DFT results

Q: What does spin-polarised G₀W₀@HSE06 (with r²SCAN+U's spin-orbit coupling added) give for HgCuO$_2$ in #12 (start: HSE06)?
A: The HSE06+G0W0 band gap with spin-orbit coupling is 2.69 eV, the conduction band edge spin splitting (HSE06+G0W0 with SOC) is 0.00 eV and the energy of the lowest unoccupied d state above the CBM (G0W0 on HSE06, with SOC) is 0.75 eV.